DFT results

HfPtNiZn (F-43m), +1% biaxial strain in the (111) plane
functional: PBEsol+DMFT
electronic heat capacity coefficient γ: 6.256 mJ/(mol K²)

ZrSi (Fm-3m)
functional: r2SCAN
mean linear thermal expansion coefficient at 300 K: 7.063 10⁻⁶/K
mean Grüneisen parameter at 300 K: 1.316
heat capacity at constant pressure at 300 K: 44.76 J/(mol K)
entropy at 298.15 K: 50.38 J/(mol K)
observed: ZrSi (phase not stated): linear thermal expansion coefficient = 8.3 10⁻⁶/K